Within rev-vdW-DF2, trigonal TaWS2Se2 (P3m1) is found to have a volume of the unit cell (Z = 1) of 119.6 Å³ and a volume per atom of 19.94 Å³.
monoclinic IrAlLi2O4 (P2/m) was studied in r2SCAN, where its volume of the unit cell equals 71.43 Å³ and its number of atoms in the cell equals 8.
Within GFN1-xTB (tight binding), MoW8 (I4/mmm) is found to have a volume of the unit cell (Z = 2) of 309.6 Å³ and a volume per atom of 17.20 Å³.
Ti5WRu6 (Immm) was studied in r2SCAN, where its volume of the unit cell (Z = 2) equals 347.3 Å³.